Calculated properties

Ba2TiGeO6 (space group Fm-3m) by r²SCAN → cell volume V 493.2 Å³, number of atoms in the cell 40
manganese molybdenum phosphide MnMo3P4 (space group P-6m2) by GGA-PBEsol → unit cell volume 107.8 Å³, number of atoms in the cell 8
indium mercury bismuth antimonide InHgBi2Sb2 (space group Pm) by HSE → volume of the unit cell 184.4 Å³, number of formula units Z 1
CuPTe3 (space group P4_2/mnm) by MACE-MPA-0 (machine-learned potential) → unit-cell volume 591.7 Å³, number of atoms in the cell 20, volume per atom 29.58 Å³